First-principles data

MnPdO6 (space group P1, #1)
functional: r2SCAN+rVV10
elastic constant (C44): 46.0 GPa
elastic constant (C55): 22.8 GPa
elastic constant (C66): 11.9 GPa
elastic constant (C14): 9.7 GPa
elastic constant (C15): -0.3 GPa
elastic constant (C16): -1.2 GPa

Sc3As2P (space group P-3m1, #164)
functional: r2SCAN
elastic constant (C11): 175 GPa
elastic constant (C12): 49.1 GPa
elastic constant (C13): 61.4 GPa
elastic constant (C33): 163 GPa
elastic constant (C44): 75.5 GPa
elastic constant (C14): 16.8 GPa

Y4C2TeSe (space group P-6m2, #187)
functional: r2SCAN
elastic constant (C11): 175 GPa
elastic constant (C12): 54.8 GPa
elastic constant (C13): 54.2 GPa
elastic constant (C33): 199 GPa
elastic constant (C44): 68.7 GPa

C10H16Cl6 (space group C2/c, #15)
functional: r2SCAN+rVV10
elastic constant (C44): 3.3 GPa
elastic constant (C55): 4.2 GPa
elastic constant (C66): 5.8 GPa
elastic constant (C15): 2.1 GPa
elastic constant (C25): 1.2 GPa
elastic constant (C35): -4.6 GPa

C7H8Br2 (space group P-1, #2)
functional: r2SCAN+rVV10
elastic constant (C45): -2.2 GPa
elastic constant (C46): -1.6 GPa
elastic constant (C56): 1.2 GPa

PdSnF6 (space group P-31c, #163)
functional: r2SCAN
elastic constant (C11): 58.0 GPa
elastic constant (C12): 23.7 GPa
elastic constant (C13): 35.6 GPa
elastic constant (C33): 79.4 GPa
elastic constant (C44): 40.4 GPa
elastic constant (C15): -7.8 GPa

HfCuGaGe (space group P4/nmm, #129)
functional: r2SCAN
elastic constant (C11): 217 GPa
elastic constant (C12): 99.1 GPa
elastic constant (C13): 80.9 GPa
elastic constant (C33): 174 GPa
elastic constant (C44): 75.0 GPa
elastic constant (C66): 107 GPa

K2U3O8(TeO3)2 (space group P-1)
functional: r2SCAN
elastic constant (C45): 2.9 GPa
elastic constant (C46): 7.4 GPa
elastic constant (C56): 3.4 GPa

La6BiSb5 (space group C2/m, #12)
functional: r2SCAN+rVV10
elastic constant (C46): 19.0 GPa

Sc4CoRh3 (space group Pmmm, #47)
functional: r2SCAN
elastic constant (C11): 236 GPa
elastic constant (C12): 93.0 GPa
elastic constant (C13): 89.8 GPa
elastic constant (C22): 213 GPa
elastic constant (C23): 94.0 GPa
elastic constant (C33): 212 GPa

CoCr2GeO6 (space group R3)
functional: r2SCAN+U
elastic constant (C15): 3.8 GPa

V2Co3Ir3 (space group Pmmm, #47)
functional: r2SCAN
elastic constant (C11): 394 GPa
elastic constant (C12): 160 GPa
elastic constant (C13): 171 GPa
elastic constant (C22): 415 GPa
elastic constant (C23): 180 GPa
elastic constant (C33): 370 GPa

SrZn2GaGe (space group I4mm, #107)
functional: r2SCAN
elastic constant (C11): 124 GPa
elastic constant (C12): 27.0 GPa
elastic constant (C13): 35.5 GPa
elastic constant (C33): 124 GPa
elastic constant (C44): 54.1 GPa
elastic constant (C66): 37.9 GPa

Cs2PaBr2Cl4 (space group C2/m)
functional: r2SCAN+rVV10
elastic constant (C44): 6.3 GPa
elastic constant (C55): 8.1 GPa
elastic constant (C66): 6.8 GPa
elastic constant (C15): -1.1 GPa
elastic constant (C25): -0.5 GPa
elastic constant (C35): 1.2 GPa

La3Cu4P4 (space group Immm, #71)
functional: r2SCAN
elastic constant (C44): 78.1 GPa
elastic constant (C55): 76.8 GPa
elastic constant (C66): 60.6 GPa

TaNbV2O6 (space group R3)
functional: r2SCAN+U
elastic constant (C15): -11.6 GPa

brown phase BaNd2CuO5
functional: r2SCAN
elastic constant (C11): 218 GPa
elastic constant (C12): 102 GPa
elastic constant (C13): 75.5 GPa
elastic constant (C33): 269 GPa
elastic constant (C44): 53.6 GPa
elastic constant (C66): 80.4 GPa

Mn3SiO4F2 (space group Pnma)
functional: r2SCAN+U
elastic constant (C11): 169 GPa
elastic constant (C12): 84.1 GPa
elastic constant (C13): 82.1 GPa
elastic constant (C22): 178 GPa
elastic constant (C23): 90.2 GPa
elastic constant (C33): 193 GPa

YMoC2 (space group Pnma, #62)
functional: r2SCAN
elastic constant (C44): 117 GPa
elastic constant (C55): 130 GPa
elastic constant (C66): 119 GPa

SrPtGa3 (space group I4mm)
functional: r2SCAN
elastic constant (C11): 121 GPa
elastic constant (C12): 35.1 GPa
elastic constant (C13): 66.9 GPa
elastic constant (C33): 132 GPa
elastic constant (C44): 36.7 GPa
elastic constant (C66): 28.1 GPa

Sc6Pt5Ga (space group P2/m, #10)
functional: r2SCAN
elastic constant (C11): 205 GPa
elastic constant (C12): 115 GPa
elastic constant (C13): 101 GPa
elastic constant (C22): 173 GPa
elastic constant (C23): 105 GPa
elastic constant (C33): 174 GPa

Sr2CaPd8Pt (space group R-3m)
functional: r2SCAN
elastic constant (C11): 168 GPa
elastic constant (C12): 86.4 GPa
elastic constant (C13): 79.9 GPa
elastic constant (C33): 185 GPa
elastic constant (C44): 36.1 GPa
elastic constant (C14): 6.0 GPa

TiNb2Se6 (space group C2/m, #12)
functional: r2SCAN+rVV10
elastic constant (C44): 40.5 GPa
elastic constant (C55): 27.1 GPa
elastic constant (C66): 26.8 GPa
elastic constant (C15): 3.6 GPa
elastic constant (C25): 10.3 GPa
elastic constant (C35): 27.5 GPa

Sr5Sb3F (space group I4/mcm, #140)
functional: r2SCAN+rVV10
elastic constant (C11): 68.7 GPa
elastic constant (C12): 17.9 GPa
elastic constant (C13): 24.8 GPa
elastic constant (C33): 60.2 GPa
elastic constant (C44): 25.6 GPa
elastic constant (C66): 32.4 GPa

Cu5O4(AsO4)2 (space group P-1)
functional: r2SCAN
elastic constant (C11): 160 GPa
elastic constant (C12): 39.2 GPa
elastic constant (C13): 62.0 GPa
elastic constant (C22): 147 GPa
elastic constant (C23): 41.3 GPa
elastic constant (C33): 126 GPa

Re4Al11 (space group P-1, #2)
functional: r2SCAN
elastic constant (C24): 9.4 GPa
elastic constant (C25): 3.3 GPa
elastic constant (C26): -3.9 GPa
elastic constant (C34): 1.3 GPa
elastic constant (C35): 6.8 GPa
elastic constant (C36): -18.4 GPa

MgCu5Ga7 (space group Imm2, #44)
functional: r2SCAN
elastic constant (C11): 154 GPa
elastic constant (C12): 70.2 GPa
elastic constant (C13): 74.6 GPa
elastic constant (C22): 152 GPa
elastic constant (C23): 78.9 GPa
elastic constant (C33): 153 GPa

YAg8Al4 (space group I4/mmm, #139)
functional: r2SCAN
elastic constant (C11): 189 GPa
elastic constant (C12): 65.9 GPa
elastic constant (C13): 59.6 GPa
elastic constant (C33): 167 GPa
elastic constant (C44): 23.8 GPa
elastic constant (C66): 32.8 GPa

Cs2Al2Si3O10 (space group Fdd2, #43)
functional: r2SCAN
elastic constant (C11): 46.1 GPa
elastic constant (C12): 23.5 GPa
elastic constant (C13): 10.9 GPa
elastic constant (C22): 51.3 GPa
elastic constant (C23): 12.0 GPa
elastic constant (C33): 96.0 GPa

La2Rh4PdSb3 (space group P-4m2, #115)
functional: r2SCAN
elastic constant (C11): 157 GPa
elastic constant (C12): 95.3 GPa
elastic constant (C13): 123 GPa
elastic constant (C33): 163 GPa
elastic constant (C44): 41.3 GPa
elastic constant (C66): 35.2 GPa

GaGeSbSe (space group P3m1, #156)
functional: r2SCAN+rVV10
elastic constant (C11): 95.6 GPa
elastic constant (C12): 22.3 GPa
elastic constant (C13): 15.4 GPa
elastic constant (C33): 24.2 GPa
elastic constant (C44): 11.1 GPa
elastic constant (C14): -6.2 GPa

MgVRu2 (space group P4/mmm, #123)
functional: r2SCAN
elastic constant (C11): 352 GPa
elastic constant (C12): 129 GPa
elastic constant (C13): 114 GPa
elastic constant (C33): 234 GPa
elastic constant (C44): 78.5 GPa
elastic constant (C66): 98.0 GPa